DFT results

Crystal, Symmetry, System, Method, Result
Ag5Cu3, Amm2, uniaxial [010] strain of -0.8%, r2SCAN, maximum first-shell Ag–neighbour separation r_max 3.200 Å; average transverse strain 0.306 %
AuAgIn3Sn, Pmm2, -, r2SCAN, maximum first-shell Ag–neighbour separation r_max 2.880 Å